Q: What does r2SCAN+rVV10 give for Sr$_2$SeBr$_2$ [No. 166]?
A: The electron affinity (EA) of a single layer is 3.11 eV, the layer thickness d (between outermost atomic centres) is 6.79 Å, the monolayer strain on release from the crystal is 0.0 %, the interlayer distance in the bulk crystal is 9.81 Å and the shortest distance between atoms in adjacent layers is 3.99 Å.

Task: estimate the r2SCAN+rVV10 result for TaRhTe$_2$ [No. 14].
Answer: electron affinity (EA) of a single layer 4.60 eV, layer thickness d (between outermost atomic centres) 4.83 Å, interlayer distance in the bulk crystal 7.56 Å and shortest distance between atoms in adjacent layers 3.90 Å

Task: estimate the r2SCAN+rVV10 result for TlAgTeO$_3$ [No. 45].
Answer: electron affinity (EA) of a single layer 2.31 eV, layer thickness d (between outermost atomic centres) 4.57 Å, interlayer distance in the bulk crystal 7.44 Å and shortest distance between atoms in adjacent layers 3.00 Å

Q: What does r2SCAN+rVV10 give for C$_7$H$_5$N$_4$Tl [No. 15]?
A: The electron affinity (EA) of a single layer is 1.90 eV, the layer thickness d (between outermost atomic centres) is 15.49 Å, the interlayer distance in the bulk crystal is 16.00 Å and the shortest distance between atoms in adjacent layers is 2.42 Å.